MoO2(010)–Mo(110) interface; r²SCAN+rVV10; ideal work of separation (W_sep): 3.25 J/m2; work of adhesion (lesser of the work of separation and twice the metal surface energy): 3.25 J/m2; equilibrium wetting angle θeq: 92 deg; equilibrium interfacial distance d0: 1.38 Å
cubic LaAlO3(110) with a tetragonal ZrO2(100) overlayer; r²SCAN+rVV10; separation work: 2.27 J/m2; shortest nearest-neighbour distance across the interface: 2.07 Å; interface dipole Δ: -0.16 eV
PbSe(110) with a GaSb(110) overlayer, fit 3; r²SCAN+rVV10; separation work: 0.574 J/m2; shortest nearest-neighbour distance across the interface: 2.50 Å; interface dipole Δ: 0.427 eV
Ni2B(101)–TiN(001) interface; r²SCAN+rVV10; ideal work of separation (W_sep): 2.51 J/m2; work of adhesion (lesser of the work of separation and twice the metal surface energy): 2.51 J/m2; equilibrium wetting angle θeq: 66 deg; equilibrium interfacial distance d0: 1.92 Å
SrTiO3(100) with a ZnSb(100) overlayer; r²SCAN+rVV10; separation work: 0.359 J/m2; shortest nearest-neighbour distance across the interface: 3.03 Å; interface dipole Δ: -0.454 eV
Pm-3m NiAl(110) on Im-3 IrAs3(110); r²SCAN+rVV10 (remark: this method failed a lab check: work of separation); separation work: 1.98 J/m2
Na(110) on C(0001) (graphite structure); r²SCAN+rVV10 (remark: this method failed its lab check); ideal work of separation (W_sep): 0.41 J/m2; work of adhesion (lesser of the work of separation and twice the metal surface energy): 0.41 J/m2; equilibrium wetting angle θeq: 56 deg
P42/mnm IrO2(100) on R-3c LaAlO3(10-14); r²SCAN+rVV10 (remark: this method failed a lab check: work of separation); separation work: 3.08 J/m2
Si(110) with a NaO(10-10) overlayer; r²SCAN+rVV10; separation work: 3.34 J/m2; shortest nearest-neighbour distance across the interface: 1.63 Å; interface dipole Δ: -3.28 eV
P-3m1 ZrTe2(0001) on P21/m MoTe2(001); r²SCAN+rVV10; separation work: 0.30 J/m2; shortest nearest-neighbour distance across the interface: 3.80 Å; contact potential difference V_CPD: 0.24 eV
Cu(100) with a CuSe2(010) overlayer, fit 4; r²SCAN+rVV10; separation work: 1.72 J/m2; shortest nearest-neighbour distance across the interface: 2.29 Å; contact potential difference V_CPD: 0.573 eV
ZnV2O6(001) with a ScAlN2(010) [wurtzite (10-10)] overlayer; r²SCAN+rVV10; separation work: 2.13 J/m2; shortest nearest-neighbour distance across the interface: 1.89 Å; interface dipole Δ: -2.14 eV
GaAs(110) with a SrBr2(001) overlayer; r²SCAN+rVV10; separation work: 0.345 J/m2; shortest nearest-neighbour distance across the interface: 2.48 Å; interface dipole Δ: 0.0407 eV
trigonal La2O3(0001) with a Ru(0001) overlayer; r²SCAN+rVV10 (remark: this method failed a lab check: work of separation); separation work: 1.36 J/m2
Fm-3m PbTe(111) on Cmcm TlI(010); r²SCAN+rVV10; separation work: 0.303 J/m2; shortest nearest-neighbour distance across the interface: 3.31 Å; interface dipole Δ: -0.0866 eV
Nd2O2S(0001) with a tetragonal ZrO2(100) overlayer; r²SCAN+rVV10; separation work: 1.91 J/m2; shortest nearest-neighbour distance across the interface: 2.15 Å; interface dipole Δ: 0.09 eV
NaF(110)–Ni(111) interface; r²SCAN+rVV10 (remark: this method failed a lab check: a work of adhesion's change between two substrates); ideal work of separation (W_sep): 0.62 J/m2; work of adhesion (lesser of the work of separation and twice the metal surface energy): 0.62 J/m2; equilibrium wetting angle θeq: 138 deg
Ge(110) with a SrF2(110) overlayer, fit 2; r²SCAN+rVV10; separation work: 0.517 J/m2; shortest nearest-neighbour distance across the interface: 2.05 Å; interface dipole Δ: -2.99 eV
Po(110) with a Pd3Sn(110) overlayer; r²SCAN+rVV10; separation work: 2.21 J/m2; shortest nearest-neighbour distance across the interface: 2.74 Å; contact potential difference V_CPD: -0.267 eV
TiP2S6(110) with a TiN(100) overlayer; r²SCAN+rVV10 (remark: this method failed a lab check: work of separation); separation work: 0.81 J/m2
trigonal La2O3(0001) with a CeO2(111) overlayer; r²SCAN+rVV10; separation work: 2.13 J/m2; shortest nearest-neighbour distance across the interface: 2.36 Å; interface dipole Δ: 0.956 eV
LaRu2(100) with an Ir3Si4(100) overlayer; r²SCAN+rVV10; separation work: 3.93 J/m2; shortest nearest-neighbour distance across the interface: 2.28 Å; contact potential difference V_CPD: 0.862 eV
Ca4Sb2O(001) with a MoGe2(001) overlayer; r²SCAN+rVV10 (remark: this method failed a lab check: work of separation); separation work: 1.08 J/m2
Zr5Al3C(0001) with a PtCoO2(0001) overlayer; r²SCAN+rVV10; separation work: 6.59 J/m2; shortest nearest-neighbour distance across the interface: 2.35 Å; contact potential difference V_CPD: 1.24 eV
rhombohedral Al2O3(01-12) with an AlAsO4(01-12) overlayer; r²SCAN+rVV10; separation work: 1.86 J/m2; shortest nearest-neighbour distance across the interface: 1.76 Å
Zr2Si(101) with a Co2B(110) overlayer; r²SCAN+rVV10; separation work: 4.50 J/m2; shortest nearest-neighbour distance across the interface: 2.26 Å; contact potential difference V_CPD: 1.57 eV
BaGeF6(11-20) with a MgF2(100) overlayer; r²SCAN+rVV10; separation work: 0.40 J/m2; shortest nearest-neighbour distance across the interface: 2.00 Å; interface dipole Δ: 0.98 eV
Bi2O2Te(112) with a ZnF2(101) overlayer; r²SCAN+rVV10; separation work: 0.398 J/m2; shortest nearest-neighbour distance across the interface: 2.58 Å; interface dipole Δ: 0.774 eV
GaP(110) with a GaAs(110) overlayer; r²SCAN+rVV10; separation work: 1.91 J/m2; shortest nearest-neighbour distance across the interface: 2.34 Å; interface dipole Δ: -0.0592 eV
rhombohedral Ga2O3(0001) with a Li2Se(111) overlayer; r²SCAN+rVV10; separation work: 1.38 J/m2; shortest nearest-neighbour distance across the interface: 1.89 Å; interface dipole Δ: -1.06 eV
rhombohedral BaTiO3(11-20) with a SrCN2(01-12) overlayer; r²SCAN+rVV10; separation work: 1.35 J/m2; shortest nearest-neighbour distance across the interface: 2.27 Å; interface dipole Δ: -1.21 eV
MgF2(101) with a NdAlO3(0001) overlayer; r²SCAN+rVV10; separation work: 1.49 J/m2; shortest nearest-neighbour distance across the interface: 1.89 Å; interface dipole Δ: -0.315 eV